Simulation summary

Q: What does OFR2 give for hexagonal barium platinum iridium antimonide (Ba2PtIrSb2) (#187)?
A: The cell volume is 172.1 Å³, the number of atoms in the cell is 6 and the volume per atom is 28.68 Å³.

Q: What does DFT-PBEsol give for Bi2GeO5 (Cmc21)?
A: The conventional cell volume is 462.6 Å³ and the number of formula units Z is 4.

Q: What does rev-vdW-DF2 give for SrBiS2F (P4/nmm)?
A: The volume of the conventional unit cell (10 atoms) is 233.6 Å³ and the volume per atom is 23.36 Å³.

Q: What does optB86b-vdW give for monoclinic hafnium tungsten oxide (HfW2O8) (#12)?
A: The volume of the conventional unit cell (22 atoms) is 323.0 Å³.